When PbSiCSn in #156 is calculated with rev-vdW-DF2, the unit cell volume (Z = 1) is 89.57 Å³.